Simulation summary

r2SCAN run on CaAu2(SO4)4 (C2/m) finished: electron effective mass = 17.00 electron masses
HSE06 + SOC run on ZnO/Mg0.3125Zn0.6875O on GaN(10−10) (remark: this method failed a lab check: barrier for holes) finished: hole barrier from the first layer into the second = 0.265 eV
r2SCAN run on Rh6Zn5Al (Cmmm) finished: electrons per atom (filled shells, Rh 4d) = 8.7, band centre from the Fermi level (filled shells, Rh 4d) = -2.06 eV, electrons per atom (filled shells, Zn 3d) = 10, band centre from the Fermi level (filled shells, Zn 3d) = -6.75 eV, electrons per atom (filled shells, Al 3p) = 2.3, band centre from the Fermi level (filled shells, Al 3p) = -3.75 eV
r2SCAN+rVV10 shifted to the HSE06 gap run on I-Cu2WS4 finished: theoretical onset above band gap = 0.36 eV, onset of direct absorption at 10 per μm = 2.90 eV, direct absorption at 589 nm = 0.00 per μm, efficiency of an ideal solar cell 0.5 μm thick by direct absorption = 7.3 %
r2SCAN+rVV10 with HSE06 band edges run on TaN (10-11) (P-6m2) on top of CaMg2Sb2 (0001) (P-3m1) (remark: this method failed a lab check: a barrier's change between two metals on one substrate) finished: electron barrier = 0.36 eV, hole barrier = 0.81 eV
r2SCAN run on Heusler Ni2MnGe (Fm-3m), (110) face, Ni2MnGe termination above Ni2MnGe finished: surface energy = 1.38 J/m²
PBEsol+SOC run on Pu2Pt2Pb (P4/mbm) finished: magnetic moment = 1.84 μB per atom
r2SCAN+rVV10 and r2SCAN run on C10H24BrN2NaO5 (C2) finished: elastic constant (C11) = 26.6 GPa, elastic constant (C12) = 15.6 GPa, elastic constant (C13) = 15.4 GPa, elastic constant (C22) = 31.1 GPa, elastic constant (C23) = 13.7 GPa, elastic constant (C33) = 28.3 GPa